Crystal, Space group, Functional, Remark, Result
Al₄Pt₂CoTa, P4/mmm, DFT-PBEsol, -, conventional cell volume 113.8 Å³; number of formula units Z 1; volume per atom 14.23 Å³
CuI, P4/nmm, HSE06+D3, -, unit cell volume 99.24 Å³; number of atoms in the cell 4; volume per atom 24.81 Å³
Fe4Ni5, I4/mmm, DFT (r2SCAN), -, volume of the unit cell (18 atoms) 199.4 Å³
TaNbAs3P, Cm, MACE-MPA-0 (machine-learned potential), -, unit-cell volume 423.6 Å³; number of atoms in the cell 24
IrTaO₄, P2₁/c, LAK, -, unit-cell volume 141.5 Å³; number of formula units Z 2
Ni₂MoB, Pnma, DFT (r2SCAN), -, volume of the unit cell (Z = 4) 164.3 Å³
Fr2MoCuI6, Fm-3m, PBEsol+U, not the ground state, unit cell volume 1438 Å³; number of atoms in the cell 40
AgHg2I5, P1, r²SCAN+rVV10, -, unit-cell volume 308.6 Å³; number of formula units Z 1; volume per atom 38.58 Å³
Hf₃Se₄, P1̄, DFT-PBEsol, -, unit cell volume (7 atoms) 147.8 Å³; volume per atom 21.12 Å³
Ti3W2, R-3m, SOGGA11, -, volume of the conventional unit cell (hexagonal axes) 255.4 Å³; number of atoms in the cell 15
Co₄Y₂Ba₆O₁₅, P2/c, r²SCAN+U, -, unit cell volume (Z = 2) 873.7 Å³; volume per atom 16.18 Å³
Mo2As3, C2/m, r²SCAN+rVV10, -, cell volume (Z = 4) 344.6 Å³
Sn₂ZnBaSe₆, C2/c, r²SCAN+rVV10, -, volume of the conventional unit cell (40 atoms) 1182 Å³
L10 FePd, P4/mmm, EAM (force field), -, conventional cell volume (2 atoms) 26.73 Å³
NaCl-type dysprosium arsenide, -, PBE+D3, -, unit cell volume (Z = 4) 189.4 Å³
GdCsO₂, P6₃/mmc, DFT (r2SCAN), -, unit cell volume (Z = 2) 152.6 Å³
Ni₄HgTl₃O₁₄, R3̄m, DFT (r2SCAN), -, volume of the unit cell (hexagonal axes) 702.2 Å³; number of atoms in the cell 66
PbRuSr₂O₆, I4/m, DFT-PBEsol, -, unit cell volume (Z = 2) 275.4 Å³
SrSbAsO₆, P312, MACE-MPA-0 (machine-learned potential), -, cell volume 125.6 Å³; number of formula units Z 1
PtO2, Pa-3, optB88-vdW, doubtful: the cell isn't fully relaxed, cell volume 123.7 Å³; number of atoms in the cell 12
ZrTaNb4N6, C2/m, DFT-PBEsol, -, cell volume V 257.3 Å³; number of formula units Z 2
SrO₂C₂N₂, Fdd2, DFT (r2SCAN), -, conventional cell volume (Z = 8) 812.6 Å³
Pt3Hg, Pm-3m, DFT (r2SCAN), -, volume of the conventional unit cell (4 atoms) 65.92 Å³
In2O3, Pbcn, DFT-PBE, -, unit cell volume 257.1 Å³; number of atoms in the cell 20
InCeSrCl₆, P3̄1c, r²SCAN+U, -, unit cell volume (Z = 2) 627.3 Å³
Cu₄AgNi₅Sb₂, Cm, MACE-MPA-0 (machine-learned potential), -, cell volume 320.7 Å³; number of atoms in the cell 24
InSc₃N₄, Pmmm, MACE-MPA-0 (machine-learned potential), -, volume of the unit cell 94.48 Å³; number of formula units Z 1
Sc2ZrNiCu2Ga3, Cm, DFT (r2SCAN), -, cell volume 571.9 Å³; number of formula units Z 4; volume per atom 15.89 Å³
CuAl5, C2/m, EAM (force field), -, unit cell volume 190.6 Å³; number of atoms in the cell 12; volume per atom 15.89 Å³
KBe(CO3)F, P3, DFT (r2SCAN), -, unit cell volume 85.89 Å³; number of atoms in the cell 7
TiNaRb₂OF₅, I4mm, SevenNet-l3i5+D3(BJ) (machine-learned potential), -, unit-cell volume (Z = 2) 311.4 Å³
NbTaRb₂O₆, P4/mmm, MACE-MPA-0 (machine-learned potential), -, volume of the conventional unit cell 136.5 Å³; number of atoms in the cell 10